{"formula": "Y5Sn3", "sg": "P63/mcm", "case": "As substituting for Sn, 1 in 12", "xc": "HSE12s", "density of states N(E) averaged over approximately EF ± 0.4 eV [states/eV per atom]": 0.513}
{"formula": "V3Cr4", "sg": "R-3", "case": "at 2.5 GPa", "xc": "LDA", "density of states N(E) averaged over approximately EF ± 0.4 eV [states/eV per atom]": 0.856}
{"formula": "Cl2NiO2Sr2", "sg": "I4/mmm, #139", "case": "spins alternating (101) planes", "xc": "PBEsol", "density of states N(E) averaged over approximately EF ± 0.4 eV [states/eV per atom]": 0.513, "maximum atom-resolved spin moment [μB]": 0.383, "total energy minus that of the run with ferromagnetic starting moments [meV per Ni atom]": 10.29}
{"formula": "Co2FeMnSi2", "sg": "Pmc21, #26", "xc": "PBEsol", "density of states N(E) averaged over approximately EF ± 0.4 eV [states/eV per atom]": 0.815, "spin polarization near the Fermi level [%]": -26.47, "maximum atom-resolved spin moment [μB]": 2.682}
{"formula": "TaW8", "sg": "I4/mmm, #139", "xc": "r2SCAN", "density of states N(E) averaged over approximately EF ± 0.4 eV [states/eV per atom]": 0.356}
{"formula": "PPd2Sn", "sg": "Pnma, #62", "case": "S substitutional on P, 1 in 8", "xc": "PBEsol", "density of states N(E) averaged over approximately EF ± 0.4 eV [states/eV per atom]": 0.322}
{"formula": "discandium carbide", "sg": "R-3m, #166", "xc": "PBEsol", "density of states N(E) averaged over approximately EF ± 0.4 eV [states/eV per atom]": 0.757, "maximum zone-centre vibrational frequency of the computational cell [cm⁻¹]": 583.8}
{"formula": "CuP2S6V", "sg": "P2/c, #13", "xc": "rev-vdW-DF2", "remark": "not the ground state", "density of states N(E) averaged over approximately EF ± 0.4 eV [states/eV per atom]": 0.533, "spin polarization near the Fermi level [%]": 8.46, "maximum atom-resolved spin moment [μB]": 1.396}
{"formula": "MgO4Os", "sg": "P2/c, #13", "xc": "SOGGA", "density of states N(E) averaged over approximately EF ± 0.4 eV [states/eV per atom]": 0.590}
{"formula": "S5TaTe3W3", "sg": "Pm, #6", "case": "P substitutional on S (site 2 of 5), 1 in 10", "xc": "r2SCAN+rVV10", "density of states N(E) averaged over approximately EF ± 0.4 eV [states/eV per atom]": 0.355}
{"formula": "In2Sn3S3Te3", "sg": "R3m", "xc": "rVV10", "density of states N(E) averaged over approximately EF ± 0.4 eV [states/eV per atom]": 0.326}
{"formula": "C2Hf3N5Ti4", "sg": "R3m, #160", "case": "Zr substitutional on Hf (site 2 of 3), 16.7% Zr", "xc": "PBEsol", "density of states N(E) averaged over approximately EF ± 0.4 eV [states/eV per atom]": 0.328}